ordered Zr0.5Ti0.5O2 (P-42_1m, No. 113) by MACE-MPA-0 (machine-learned potential) -> volume of the unit cell (12 atoms) 143.6 Å³